Simulation summary

palmierite-type Ba3Nb2O8 / DFT-HSE06 / magnetic moment: 0.00 μB per formula unit
Ta2Os3Ir3 (P63/mmc) / DFT-r2SCAN / total magnetic moment per formula unit: 0.00 μB
MnTa3Se8 (P-3m1) / r2SCAN+rVV10 (remark: the magnetic order is undecided) / total magnetic moment: 0.00 μB per formula unit
VCoB3 (Cmcm) / DFT-r2SCAN / total spin moment: 0.00 μB per formula unit